Computed values

When GaPd$_{5}$Se (P4/mmm, no. 123) is calculated with DFT-r2SCAN, the electric field gradient (EFG) V$_{zz}$ at gallium nuclei is -1.36 ×10²¹ V/m², the (V$_{xx}$ − V$_{yy}$)/V$_{zz}$ at the Ga site is 0.00, the magnitude of the Ga quadrupole coupling constant is 5.63 MHz, the Ga NQR frequency ν$_{NQR}$ (highest line) is 2.82 MHz, the electric field gradient (EFG) V$_{zz}$ at selenium nuclei is 4.22 ×10²¹ V/m² and the (V$_{xx}$ − V$_{yy}$)/V$_{zz}$ at the Se site is 0.00.
When BaRu$_{2}$Si$_{2}$Sr (P4mm, no. 99) is calculated with r2SCAN+rVV10, the electric field gradient (EFG) V$_{zz}$ at barium nuclei is -7.41 ×10²¹ V/m², the (V$_{xx}$ − V$_{yy}$)/V$_{zz}$ at the Ba site is 0.00, the magnitude of the Ba quadrupole coupling constant is 42.3 MHz, the Ba NQR frequency ν$_{NQR}$ (highest line) is 21.2 MHz, the electric field gradient (EFG) V$_{zz}$ at strontium nuclei is -2.75 ×10²¹ V/m² and the (V$_{xx}$ − V$_{yy}$)/V$_{zz}$ at the Sr site is 0.00.
We ran DFT-r2SCAN on Ca$_{2}$O$_{3}$Pd (Immm, no. 71) and found that its electric field gradient (EFG) V$_{zz}$ at calcium nuclei is -2.00 ×10²¹ V/m², its (V$_{xx}$ − V$_{yy}$)/V$_{zz}$ at the Ca site is 0.26, its magnitude of the Ca quadrupole coupling constant is 1.97 MHz and its Ca NQR frequency ν$_{NQR}$ (highest line) is 0.419 MHz.
We ran DFT-r2SCAN on BTiV$_{2}$ (Cmcm, no. 63) and found that its electric field gradient (EFG) V$_{zz}$ at titanium nuclei is 2.83 ×10²¹ V/m², its (V$_{xx}$ − V$_{yy}$)/V$_{zz}$ at the Ti site is 0.86, its magnitude of the Ti quadrupole coupling constant is 16.9 MHz, its Ti NQR frequency ν$_{NQR}$ (highest line) is 3.33 MHz, its electric field gradient (EFG) V$_{zz}$ at vanadium nuclei is -2.05 ×10²¹ V/m² and its (V$_{xx}$ − V$_{yy}$)/V$_{zz}$ at the V site is 0.95.
When Y2Mn2B2C (C2/m) is calculated with DFT-r2SCAN, the electric field gradient (EFG) V$_{zz}$ at boron nuclei is 1.05 ×10²¹ V/m², the (V$_{xx}$ − V$_{yy}$)/V$_{zz}$ at the B site is 0.89, the magnitude of the B quadrupole coupling constant is 1.03 MHz, the B NQR frequency ν$_{NQR}$ (highest line) is 0.582 MHz, the electric field gradient (EFG) V$_{zz}$ at carbon nuclei is -2.03 ×10²¹ V/m² and the (V$_{xx}$ − V$_{yy}$)/V$_{zz}$ at the C site is 0.52.
When HfNi$_{9}$Si$_{2}$ (P4/mmm, no. 123) is calculated with DFT-r2SCAN, the electric field gradient (EFG) V$_{zz}$ at hafnium nuclei is 4.87 ×10²¹ V/m², the (V$_{xx}$ − V$_{yy}$)/V$_{zz}$ at the Hf site is 0.00, the magnitude of the Hf quadrupole coupling constant is 397 MHz, the Hf NQR frequency ν$_{NQR}$ (highest line) is 85.1 MHz and the electric field gradient (EFG) V$_{zz}$ at silicon nuclei is 0.03 ×10²¹ V/m².
When BaMn(SO4)2 (C2/m) is calculated with r2SCAN+U, the electric field gradient (EFG) V$_{zz}$ at barium nuclei is -14.0 ×10²¹ V/m², the (V$_{xx}$ − V$_{yy}$)/V$_{zz}$ at the Ba site is 0.33, the magnitude of the Ba quadrupole coupling constant is 80.1 MHz, the Ba NQR frequency ν$_{NQR}$ (highest line) is 40.8 MHz, the electric field gradient (EFG) V$_{zz}$ at manganese nuclei is -2.25 ×10²¹ V/m² and the (V$_{xx}$ − V$_{yy}$)/V$_{zz}$ at the Mn site is 0.25.
When AgBaC$_{2}$O$_{6}$ (C2/c, no. 15) is calculated with DFT-r2SCAN, the electric field gradient (EFG) V$_{zz}$ at carbon nuclei is 2.84 ×10²¹ V/m² and the (V$_{xx}$ − V$_{yy}$)/V$_{zz}$ at the C site is 0.32.
When cubic Cu(NH3)Cl (I213) is calculated with r2SCAN+rVV10, the electric field gradient (EFG) V$_{zz}$ at chlorine nuclei is 8.88 ×10²¹ V/m², the (V$_{xx}$ − V$_{yy}$)/V$_{zz}$ at the Cl site is 0.00, the magnitude of the Cl quadrupole coupling constant is 17.5 MHz and the Cl NQR frequency ν$_{NQR}$ (highest line) is 8.77 MHz.
We ran DFT-r2SCAN on Rh$_{3}$VZn$_{2}$ (P4/mmm, no. 123) and found that its electric field gradient (EFG) V$_{zz}$ at vanadium nuclei is 2.52 ×10²¹ V/m², its (V$_{xx}$ − V$_{yy}$)/V$_{zz}$ at the V site is 0.73, its magnitude of the V quadrupole coupling constant is 3.17 MHz, its V NQR frequency ν$_{NQR}$ (highest line) is 0.641 MHz, its electric field gradient (EFG) V$_{zz}$ at zinc nuclei is -0.15 ×10²¹ V/m² and its (V$_{xx}$ − V$_{yy}$)/V$_{zz}$ at the Zn site is 0.25.
When chromium potassium sulfate (KCr(SO$_{4}$)$_{2}$) (P$\bar{3}$, no. 147) is calculated with r2SCAN+U, the electric field gradient (EFG) V$_{zz}$ at potassium nuclei is 1.94 ×10²¹ V/m², the (V$_{xx}$ − V$_{yy}$)/V$_{zz}$ at the K site is 0.00, the magnitude of the K quadrupole coupling constant is 2.82 MHz, the K NQR frequency ν$_{NQR}$ (highest line) is 1.41 MHz, the electric field gradient (EFG) V$_{zz}$ at chromium nuclei is -0.94 ×10²¹ V/m² and the (V$_{xx}$ − V$_{yy}$)/V$_{zz}$ at the Cr site is 0.00.
We ran r2SCAN+U on rhombohedral bismuth ferrite (R3c, no. 161) and found that its electric field gradient (EFG) V$_{zz}$ at bismuth nuclei is -32.8 ×10²¹ V/m², its (V$_{xx}$ − V$_{yy}$)/V$_{zz}$ at the Bi site is 0.00, its magnitude of the Bi quadrupole coupling constant is 335 MHz, its Bi NQR frequency ν$_{NQR}$ (highest line) is 55.8 MHz, its electric field gradient (EFG) V$_{zz}$ at iron nuclei is 2.56 ×10²¹ V/m² and its (V$_{xx}$ − V$_{yy}$)/V$_{zz}$ at the Fe site is 0.00.
When BaPd2Sb2 (I4/mmm) is calculated with r2SCAN+rVV10, the electric field gradient (EFG) V$_{zz}$ at barium nuclei is 1.73 ×10²¹ V/m², the (V$_{xx}$ − V$_{yy}$)/V$_{zz}$ at the Ba site is 0.00, the magnitude of the Ba quadrupole coupling constant is 9.86 MHz and the Ba NQR frequency ν$_{NQR}$ (highest line) is 4.93 MHz.
When X2-Lu2SiO5 (C2/c) is calculated with DFT-r2SCAN, the electric field gradient (EFG) V$_{zz}$ at silicon nuclei is 1.34 ×10²¹ V/m² and the (V$_{xx}$ − V$_{yy}$)/V$_{zz}$ at the Si site is 0.77.
When IrMoNi$_{2}$ (Pnma, no. 62) is calculated with DFT-r2SCAN, the electric field gradient (EFG) V$_{zz}$ at molybdenum nuclei is 3.20 ×10²¹ V/m², the (V$_{xx}$ − V$_{yy}$)/V$_{zz}$ at the Mo site is 0.53, the magnitude of the Mo quadrupole coupling constant is 1.70 MHz and the Mo NQR frequency ν$_{NQR}$ (highest line) is 0.487 MHz.
We ran r2SCAN+U+rVV10 on (NH4)2Be2NiF8·6H2O (P21/c) and found that its electric field gradient (EFG) V$_{zz}$ at nitrogen nuclei is -0.38 ×10²¹ V/m², its (V$_{xx}$ − V$_{yy}$)/V$_{zz}$ at the N site is 0.15, its magnitude of the N quadrupole coupling constant is 0.186 MHz, its N NQR frequency ν$_{NQR}$ (highest line) is 0.146 MHz, its electric field gradient (EFG) V$_{zz}$ at beryllium nuclei is -0.06 ×10²¹ V/m² and its (V$_{xx}$ − V$_{yy}$)/V$_{zz}$ at the Be site is 0.60.
We ran DFT-r2SCAN on Cs$_{2}$F$_{6}$PbRb (R$\bar{3}$m, no. 166) and found that its electric field gradient (EFG) V$_{zz}$ at rubidium nuclei is -1.45 ×10²¹ V/m², its (V$_{xx}$ − V$_{yy}$)/V$_{zz}$ at the Rb site is 0.00, its magnitude of the Rb quadrupole coupling constant is 4.67 MHz and its Rb NQR frequency ν$_{NQR}$ (highest line) is 2.33 MHz.
When EuF$_{8}$Y$_{2}$ (Cm, no. 8) is calculated with DFT-r2SCAN, the electric field gradient (EFG) V$_{zz}$ at europium nuclei is 8.56 ×10²¹ V/m², the (V$_{xx}$ − V$_{yy}$)/V$_{zz}$ at the Eu site is 0.31, the magnitude of the Eu quadrupole coupling constant is 187 MHz, the Eu NQR frequency ν$_{NQR}$ (highest line) is 55.0 MHz, the electric field gradient (EFG) V$_{zz}$ at yttrium nuclei is 5.10 ×10²¹ V/m² and the (V$_{xx}$ − V$_{yy}$)/V$_{zz}$ at the Y site is 0.11.
When MgSi$_{2}$Y (Pnma, no. 62) is calculated with DFT-r2SCAN, the electric field gradient (EFG) V$_{zz}$ at yttrium nuclei is -4.76 ×10²¹ V/m², the (V$_{xx}$ − V$_{yy}$)/V$_{zz}$ at the Y site is 0.45, the electric field gradient (EFG) V$_{zz}$ at magnesium nuclei is 0.41 ×10²¹ V/m², the (V$_{xx}$ − V$_{yy}$)/V$_{zz}$ at the Mg site is 0.71, the magnitude of the Mg quadrupole coupling constant is 2.00 MHz and the Mg NQR frequency ν$_{NQR}$ (highest line) is 0.554 MHz.
We ran r2SCAN+rVV10 on PtS$_{2}$Se$_{4}$Ta$_{2}$ (C2/m, no. 12) and found that its electric field gradient (EFG) V$_{zz}$ at tantalum nuclei is 10.5 ×10²¹ V/m², its (V$_{xx}$ − V$_{yy}$)/V$_{zz}$ at the Ta site is 0.98, its magnitude of the Ta quadrupole coupling constant is 804 MHz, its Ta NQR frequency ν$_{NQR}$ (highest line) is 155 MHz, its electric field gradient (EFG) V$_{zz}$ at sulfur nuclei is -1.82 ×10²¹ V/m² and its (V$_{xx}$ − V$_{yy}$)/V$_{zz}$ at the S site is 0.76.
When Ga$_{4}$Ni$_{2}$Y$_{3}$ (C2/m, no. 12) is calculated with DFT-r2SCAN, the electric field gradient (EFG) V$_{zz}$ at nickel nuclei is 6.74 ×10²¹ V/m², the (V$_{xx}$ − V$_{yy}$)/V$_{zz}$ at the Ni site is 0.16, the magnitude of the Ni quadrupole coupling constant is 26.4 MHz and the Ni NQR frequency ν$_{NQR}$ (highest line) is 13.3 MHz.
When cobalt(III) bromide (CoBr$_{3}$) (C2/m, no. 12) is calculated with r2SCAN+U+rVV10, the electric field gradient (EFG) V$_{zz}$ at cobalt nuclei is 9.21 ×10²¹ V/m², the (V$_{xx}$ − V$_{yy}$)/V$_{zz}$ at the Co site is 0.18, the magnitude of the Co quadrupole coupling constant is 93.6 MHz and the Co NQR frequency ν$_{NQR}$ (highest line) is 20.0 MHz.
We ran DFT-r2SCAN on Y3RhPt2InSn2 (Amm2) and found that its electric field gradient (EFG) V$_{zz}$ at tin nuclei is -3.00 ×10²¹ V/m².
We ran DFT-r2SCAN on GeMg$_{2}$Rh (P6$_{3}$/mmc, no. 194) and found that its electric field gradient (EFG) V$_{zz}$ at magnesium nuclei is -0.26 ×10²¹ V/m², its (V$_{xx}$ − V$_{yy}$)/V$_{zz}$ at the Mg site is 0.00, its magnitude of the Mg quadrupole coupling constant is 1.27 MHz, its Mg NQR frequency ν$_{NQR}$ (highest line) is 0.382 MHz, its electric field gradient (EFG) V$_{zz}$ at rhodium nuclei is -1.47 ×10²¹ V/m² and its (V$_{xx}$ − V$_{yy}$)/V$_{zz}$ at the Rh site is 0.00.